Computed values

When hexagonal calcium fluoride (CaF2) (space group #189) is calculated with r2SCAN, the K/G is 2.09, the speed of sound (longitudinal) is 6.72 km s⁻¹, the transverse sound velocity is 3.64 km s⁻¹, the vm is 4.06 km s⁻¹, the characteristic Debye temperature Θ is 526 K and the glass limit of κ_lat is 1.5 W/m-K. Experimentally, CaF2 (fluorite, Fm-3m) has a longitudinal speed of sound of 6.66 km/s (polycrystal), a transverse speed of sound of 3.665 km/s (295.5 K, Hill average of single-crystal constants, pulse ultrasonic) and a Debye temperature of 474 K (calorimetric). We ran r2SCAN on monoclinic AlCo2Y2 (space group #15) (remark: metallic, and in good metals electrons carry most of the heat) and found that its K/G is 2.50, its speed of sound (longitudinal) is 4.72 km s⁻¹, its transverse sound velocity is 2.41 km s⁻¹, its vm is 2.70 km s⁻¹, its characteristic Debye temperature Θ is 303 K and its glass limit of κ_lat is 0.75 W/m-K. We ran r2SCAN on CaPdPtGe2 (space group P4/nmm) (remark: metallic, and in good metals electrons carry most of the heat) and found that its K/G is 4.16, its speed of sound (longitudinal) is 4.13 km s⁻¹, its transverse sound velocity is 1.76 km s⁻¹, its vm is 1.99 km s⁻¹, its characteristic Debye temperature Θ is 223 K and its glass limit of κ_lat is 0.60 W/m-K. We ran r2SCAN on YZr2Ag (space group P4mm) (remark: metallic, and in good metals electrons carry most of the heat) and found that its K/G is 2.10, its speed of sound (longitudinal) is 4.42 km s⁻¹, its transverse sound velocity is 2.39 km s⁻¹, its vm is 2.67 km s⁻¹, its characteristic Debye temperature Θ is 276 K and its glass limit of κ_lat is 0.62 W/m-K. When rhombohedral manganese bismuth telluride (Bi2MnTe4) (space group #166) is calculated with r2SCAN+rVV10, the K/G is 1.72, the speed of sound (longitudinal) is 2.81 km s⁻¹, the transverse sound velocity is 1.61 km s⁻¹, the vm is 1.79 km s⁻¹, the characteristic Debye temperature Θ is 168 K and the glass limit of κ_lat is 0.33 W/m-K. When cubic chromium disulfide (CrS2) (space group #227) is calculated with r2SCAN (remark: metallic, and in good metals electrons carry most of the heat), the K/G is 2.56, the speed of sound (longitudinal) is 4.60 km s⁻¹, the transverse sound velocity is 2.33 km s⁻¹, the vm is 2.62 km s⁻¹, the characteristic Debye temperature Θ is 296 K and the glass limit of κ_lat is 0.75 W/m-K. We ran r2SCAN on tetragonal NiCo3Y2Ge4 (space group #115) (remark: metallic, and in good metals electrons carry most of the heat) and found that its K/G is 2.70, its speed of sound (longitudinal) is 5.23 km s⁻¹, its transverse sound velocity is 2.60 km s⁻¹, its vm is 2.92 km s⁻¹, its characteristic Debye temperature Θ is 347 K and its glass limit of κ_lat is 0.93 W/m-K. When tetragonal In4AuMg5 (space group #123) is calculated with r2SCAN (remark: metallic, and in good metals electrons carry most of the heat), the K/G is 3.32, the speed of sound (longitudinal) is 3.48 km s⁻¹, the transverse sound velocity is 1.61 km s⁻¹, the vm is 1.82 km s⁻¹, the characteristic Debye temperature Θ is 194 K and the glass limit of κ_lat is 0.48 W/m-K. When monoclinic GaPtY2 (space group #11) is calculated with r2SCAN (remark: metallic, and in good metals electrons carry most of the heat), the K/G is 3.20, the speed of sound (longitudinal) is 3.88 km s⁻¹, the transverse sound velocity is 1.82 km s⁻¹, the vm is 2.05 km s⁻¹, the characteristic Debye temperature Θ is 215 K and the glass limit of κ_lat is 0.52 W/m-K. We ran r2SCAN+rVV10 on TeSe2 (space group R-3m) and found that its K/G is 1.77, its speed of sound (longitudinal) is 3.04 km s⁻¹, its transverse sound velocity is 1.72 km s⁻¹, its vm is 1.92 km s⁻¹, its characteristic Debye temperature Θ is 189 K and its glass limit of κ_lat is 0.39 W/m-K. We ran r2SCAN+rVV10 on orthorhombic cesium tetraiodozincate (Cs2ZnI4) (space group #62) and found that its K/G is 2.56, its speed of sound (longitudinal) is 2.04 km s⁻¹, its transverse sound velocity is 1.03 km s⁻¹, its vm is 1.16 km s⁻¹, its characteristic Debye temperature Θ is 97 K and its glass limit of κ_lat is 0.18 W/m-K. When rhombohedral Ni2Sb3 (space group #167) is calculated with r2SCAN (remark: metallic, and in good metals electrons carry most of the heat), the K/G is 2.48, the speed of sound (longitudinal) is 4.35 km s⁻¹, the transverse sound velocity is 2.23 km s⁻¹, the vm is 2.49 km s⁻¹, the characteristic Debye temperature Θ is 275 K and the glass limit of κ_lat is 0.67 W/m-K. We ran r2SCAN on Cu2InBSe4 (space group I-4) and found that its K/G is 2.32, its speed of sound (longitudinal) is 4.54 km s⁻¹, its transverse sound velocity is 2.37 km s⁻¹, its vm is 2.66 km s⁻¹, its characteristic Debye temperature Θ is 289 K and its glass limit of κ_lat is 0.69 W/m-K. We ran r2SCAN on hexagonal Pt3Mg2Ge (space group #194) (remark: metallic, and in good metals electrons carry most of the heat) and found that its K/G is 2.78, its speed of sound (longitudinal) is 4.44 km s⁻¹, its transverse sound velocity is 2.19 km s⁻¹, its vm is 2.46 km s⁻¹, its characteristic Debye temperature Θ is 288 K and its glass limit of κ_lat is 0.76 W/m-K. When hexagonal Ni3Ti (space group #194) is calculated with r2SCAN (remark: metallic, and in good metals electrons carry most of the heat), the K/G is 2.27, the speed of sound (longitudinal) is 6.45 km s⁻¹, the transverse sound velocity is 3.40 km s⁻¹, the vm is 3.80 km s⁻¹, the characteristic Debye temperature Θ is 503 K and the glass limit of κ_lat is 1.5 W/m-K. We ran r2SCAN on tetragonal PdNbTa2 (space group #123) (remark: metallic, and in good metals electrons carry most of the heat) and found that its K/G is 3.46, its speed of sound (longitudinal) is 4.56 km s⁻¹, its transverse sound velocity is 2.08 km s⁻¹, its vm is 2.35 km s⁻¹, its characteristic Debye temperature Θ is 271 K and its glass limit of κ_lat is 0.73 W/m-K. When orthorhombic IrNiYLa (space group #38) is calculated with r2SCAN (remark: metallic, and in good metals electrons carry most of the heat), the K/G is 3.10, the speed of sound (longitudinal) is 3.63 km s⁻¹, the transverse sound velocity is 1.73 km s⁻¹, the vm is 1.94 km s⁻¹, the characteristic Debye temperature Θ is 206 K and the glass limit of κ_lat is 0.50 W/m-K. When orthorhombic ZnLa2Si3 (space group #69) is calculated with r2SCAN (remark: metallic, and in good metals electrons carry most of the heat), the K/G is 1.35, the speed of sound (longitudinal) is 5.68 km s⁻¹, the transverse sound velocity is 3.47 km s⁻¹, the vm is 3.83 km s⁻¹, the characteristic Debye temperature Θ is 408 K and the glass limit of κ_lat is 0.90 W/m-K. When Lu3NbO7 (space group P-1) is calculated with r2SCAN, the K/G is 1.97, the speed of sound (longitudinal) is 5.73 km s⁻¹, the transverse sound velocity is 3.15 km s⁻¹, the vm is 3.51 km s⁻¹, the characteristic Debye temperature Θ is 449 K and the glass limit of κ_lat is 1.2 W/m-K. When monoclinic VMnTe4 (space group #10) is calculated with r2SCAN+rVV10 (remark: metallic, and in good metals electrons carry most of the heat), the K/G is 2.12, the speed of sound (longitudinal) is 3.01 km s⁻¹, the transverse sound velocity is 1.62 km s⁻¹, the vm is 1.81 km s⁻¹, the characteristic Debye temperature Θ is 181 K and the glass limit of κ_lat is 0.39 W/m-K. When Ba2NiO4 (space group I4/mmm) is calculated with r2SCAN+U (remark: metallic, and in good metals electrons carry most of the heat), the K/G is 2.01, the speed of sound (longitudinal) is 4.96 km s⁻¹, the transverse sound velocity is 2.71 km s⁻¹, the vm is 3.03 km s⁻¹, the characteristic Debye temperature Θ is 367 K and the glass limit of κ_lat is 0.96 W/m-K. We ran r2SCAN on rhombohedral Ti3MnSe6 (space group #148) and found that its K/G is 1.38, its speed of sound (longitudinal) is 4.34 km s⁻¹, its transverse sound velocity is 2.64 km s⁻¹, its vm is 2.92 km s⁻¹, its characteristic Debye temperature Θ is 314 K and its glass limit of κ_lat is 0.70 W/m-K. When pyrochlore Ni2Hg2SF6 is calculated with r2SCAN+U, the K/G is 3.54, the speed of sound (longitudinal) is 4.48 km s⁻¹, the transverse sound velocity is 2.03 km s⁻¹, the vm is 2.29 km s⁻¹, the characteristic Debye temperature Θ is 283 K and the glass limit of κ_lat is 0.82 W/m-K. We ran r2SCAN+rVV10 on PrAuSb2 (space group P4/nmm) (remark: metallic, and in good metals electrons carry most of the heat) and found that its K/G is 2.31, its speed of sound (longitudinal) is 3.59 km s⁻¹, its transverse sound velocity is 1.88 km s⁻¹, its vm is 2.10 km s⁻¹, its characteristic Debye temperature Θ is 213 K and its glass limit of κ_lat is 0.47 W/m-K.